{"compound": "corundum-type Mg4Nb2O9", "system": "T = 300 K", "method": "r²SCAN", "lattice thermal conductivity (a) [W/(m K)]": 7.4, "lattice thermal conductivity (b) [W/(m K)]": 7.4, "lattice thermal conductivity (c) [W/(m K)]": 7.9}
{"compound": "MnFe3(PO4)4", "space_group": "#31", "method": "r²SCAN+U shifted to the HSE06 gap", "refractive index at long wavelengths": 1.85, "electronic permittivity": 3.42, "refractive index at 589 nm": 1.90, "birefringence at long wavelengths": 0.059, "birefringence at 589 nm": 0.064, "Abbe number": 19}